First-principles data

rev-vdW-DF2 run on AlNbSe₂Te₂ [P-6m2] finished: unit cell volume = 143.5 Å³, number of formula units Z = 1
GGA-PBEsol run on ScMg3 [Pm-3m] finished: cell volume (4 atoms) = 89.88 Å³, volume per atom = 22.47 Å³
PET-MAD-S 1.6+D3(BJ) (machine-learned potential) run on GaInSSe [P-3m1] finished: unit cell volume = 201.9 Å³, number of formula units Z = 2, volume per atom = 25.24 Å³
GGA-PBEsol run on NiRhTa₆ [Pm-3] finished: cell volume V (Z = 1) = 130.7 Å³, volume per atom = 16.33 Å³
r2SCAN+rVV10 run on Cl₄IrNbO₂ [C2/m] finished: cell volume (Z = 2) = 305.3 Å³
HISS run on LuAg2In [I4/mmm] finished: conventional cell volume = 163.9 Å³, number of atoms in the cell = 8
GGA-PBEsol run on As₂CdGeRb [P-1] finished: unit cell volume = 542.9 Å³, number of formula units Z = 4
PET-OMAD-S (machine-learned potential) run on Nb3Mo3PtAl [R3] finished: unit cell volume (hexagonal axes, Z = 3) = 383.2 Å³, volume per atom = 15.97 Å³
GGA-PBE run on IrPtSi2 [Pmn21] finished: unit-cell volume = 119.3 Å³, number of formula units Z = 2
GGA-PBE run on Ti4W2NbMoSi8 [Amm2] finished: unit cell volume = 480.1 Å³, number of formula units Z = 2
r²SCAN run on GeHf₃ [P4₂/n] finished: volume of the unit cell = 647.7 Å³, number of formula units Z = 8
HISS+SOC run on BrCl₅Cs₂Li₄ [I-42m] finished: volume of the conventional unit cell = 621.7 Å³, number of atoms in the cell = 24
r²SCAN run on V4ReRu [P4/mmm] finished: unit cell volume (6 atoms) = 80.28 Å³
AM05 run on Ni₃S₂Sn₂ [R-3m] finished: conventional cell volume (hexagonal axes, 21 atoms) = 330.8 Å³
MACE-MPA-0 (machine-learned potential) run on CuNNb₃ [Pm-3m] finished: conventional cell volume = 74.32 Å³, number of formula units Z = 1
SevenNet-l3i5 (machine-learned potential) run on MoCuAl4 [I4/mmm] finished: volume of the unit cell = 214.0 Å³, number of formula units Z = 2
GGA-PBE run on Ni₉SmW₃ [Imm2] finished: volume of the unit cell = 346.1 Å³, number of atoms in the cell = 26
GFN1-xTB (tight binding) run on zinc-blende GaP [F-43m] finished: cell volume V = 180.3 Å³, number of formula units Z = 4, volume per atom = 22.54 Å³
r²SCAN run on Br₂Co [I-42d] finished: volume of the unit cell = 360.0 Å³, number of formula units Z = 4, volume per atom = 30.00 Å³
r2SCAN+rVV10 run on Pd₂SbSn [P-6m2] finished: conventional cell volume = 80.12 Å³, number of atoms in the cell = 4
r2SCAN+rVV10 run on Br₅CsHg₂ [P2₁/m] finished: unit cell volume (16 atoms) = 539.4 Å³, volume per atom = 33.71 Å³
PBE+U run on Na6Ti2CrF18 [P321] finished: volume of the conventional unit cell (Z = 1) = 392.3 Å³
GGA-PBE run on GaInP₂ [R-3m] finished: unit-cell volume (hexagonal axes) = 229.9 Å³, number of formula units Z = 3, volume per atom = 19.16 Å³
GGA-PBEsol run on Pb₃S₄SeSn₂ [I4mm] finished: cell volume V (20 atoms) = 507.2 Å³
r²SCAN run on Si₃Y₄Zn [Pmm2] finished: unit cell volume = 178.6 Å³, number of formula units Z = 1, volume per atom = 22.33 Å³
r2SCAN+rVV10 run on C₈Co₃RuSc₄ [I-42m] finished: volume of the conventional unit cell = 331.1 Å³, number of atoms in the cell = 32
LDA run on AlGa₂N₄Y [Pm] finished: unit cell volume = 99.39 Å³, number of formula units Z = 1, volume per atom = 12.42 Å³
GGA-PBEsol run on BiLa₂ [I4/mmm] finished: unit-cell volume = 392.4 Å³, number of formula units Z = 4
GGA-PBEsol run on MgEr [Pm-3m] finished: volume of the unit cell = 54.79 Å³, number of formula units Z = 1
revTPSS run on tetragonal TlSe [I4/mcm] finished: unit-cell volume (Z = 8) = 450.4 Å³
rSCAN run on CoSi [Fm-3m] finished: unit-cell volume (8 atoms) = 99.62 Å³, volume per atom = 12.45 Å³
r²SCAN run on MoN [P63/mmc] finished: volume of the unit cell = 79.91 Å³, number of formula units Z = 4